Within r2SCAN+U+rVV10, Mo2O2BrCl5 [P2_1] is found to have a volume of the conventional unit cell of 457.0 Å³, a number of formula units Z of 2 and a volume per atom of 22.85 Å³.